DFT results

r²SCAN run on Ba6RhPt2Ag [R3, No. 146] finished: nearest-neighbour Ba–Rh distance = 3.06 Å, nearest-neighbour Ba–Pt distance = 3.16 Å, nearest-neighbour Ba–Ag distance = 3.38 Å
r2SCAN+U run on CaWSbO6 [C2/c, No. 15] finished: nearest-neighbour W–O distance = 1.94 Å, nearest-neighbour Sb–O distance = 1.96 Å, nearest-neighbour Ca–O distance = 2.39 Å
r2SCAN+U+rVV10 run on Rb2CuVCl6 [P-3m1, No. 164] finished: nearest-neighbour V–Cl distance = 2.41 Å, nearest-neighbour Cu–Cl distance = 2.49 Å, nearest-neighbour Rb–Cl distance = 3.48 Å
r²SCAN run on Au4GaSn [C2/m] finished: nearest-neighbour Au–Ga distance = 2.65 Å, nearest-neighbour Au–Sn distance = 2.78 Å
r²SCAN run on Co2MoGa [P4/mmm, No. 123] finished: nearest-neighbour Co–Ga distance = 2.49 Å, nearest-neighbour Co–Mo distance = 2.61 Å
r²SCAN run on Y3RuSi3 [Pnma, No. 62] finished: nearest-neighbour Ru–Si distance = 2.45 Å, NN Si–Si separation = 2.54 Å, nearest-neighbour Y–Si distance = 2.84 Å
r2SCAN+rVV10 run on Y4Sb2TeSe [P2/m, No. 10] finished: nearest-neighbour Y–Sb distance = 2.99 Å, nearest-neighbour Y–Se distance = 3.00 Å, nearest-neighbour Y–Te distance = 3.07 Å
r2SCAN+U run on Fe2In2O7 [Fd-3m] finished: nearest-neighbour Fe–O distance = 1.92 Å, nearest-neighbour In–O distance = 2.13 Å
r²SCAN run on NdPdSn [Pnma, No. 62] finished: nearest-neighbour Pd–Sn distance = 2.72 Å, nearest-neighbour Nd–Pd distance = 3.16 Å
r²SCAN run on SrPd3Si [P4/nmm, No. 129] finished: nearest-neighbour Pd–Si distance = 2.31 Å, nearest-neighbour Sr–Pd distance = 3.11 Å
r²SCAN run on Ta6Si5 [Ibam, No. 72] finished: nearest-neighbour Ta–Si distance = 2.47 Å, NN Si–Si separation = 2.50 Å
r²SCAN run on ScFe5Ga7 [Imm2] finished: nearest-neighbour Fe–Ga distance = 2.48 Å, NN Fe–Fe separation = 2.49 Å, nearest-neighbour Sc–Ga distance = 2.78 Å
r²SCAN run on YRh4Si2 [Pnma, No. 62] finished: nearest-neighbour Rh–Si distance = 2.32 Å, nearest-neighbour Y–Rh distance = 2.76 Å
r²SCAN run on eta-Ta2N3 finished: nearest-neighbour Ta–N distance = 2.09 Å
r2SCAN+rVV10 run on KTl2TaCl8 [P-1, No. 2] finished: nearest-neighbour Ta–Cl distance = 2.33 Å, nearest-neighbour Tl–Cl distance = 2.84 Å, nearest-neighbour K–Cl distance = 3.00 Å
r²SCAN run on Re6RhPt [P-6m2] finished: NN Re–Re separation = 2.65 Å, nearest-neighbour Re–Rh distance = 2.75 Å, nearest-neighbour Re–Pt distance = 2.76 Å